Calculated properties

formula & space group & method & result \\
\hline
Ga$_{4}$CuNiMg$_{2}$ & Amm2 & r2SCAN meta-GGA & absorption cross section per particle volume (C$_{abs}$/V) for a small sphere immersed in water, 400 to 700 nm 11 μm²/μm³; absorption cross section per particle volume (C$_{abs}$/V) for a small sphere immersed in water, 700 to 1350 nm 4.8 μm²/μm³ \\
Ag2SnV3S6 & P-62m & HSE06 hybrid DFT & highest V on-site moment magnitude within atom-centered spheres 1.15 μB; highest Sn on-site moment magnitude within atom-centered spheres 0.12 μB \\